Computed values

TM gives monoclinic InGa3As2N2 (Pm) a mean density of states in a window of roughly ±0.4 eV centred on EF of 0.096 states/eV per atom. r2SCAN gives Y3As2S (Immm) a ħω_p of 4.3 eV, an rms Fermi velocity of 0.83 ×10⁶ m/s, a sum of the spin-up and spin-down DOS at the Fermi energy of 0.24 per eV per atom, an EPC constant λ of 0.23, a λtr of 0.28 and an energy below which phonons contribute 50% of the transport coupling constant λtr of 20 meV. HSE06 gives Y on Sn's site next to a vacancy of Sn in α-SnO (P4/nmm) (remark: shallow levels aren't counted) a sole stable charge state q of -1 e. r2SCAN+rVV10 predicts that the (001) surface of chalcopyrite CdGeAs2 (I-42d) (ending in half a plane of As over CdGe) has a Δz of surface As (positive away from the slab center) of 0.15 Å.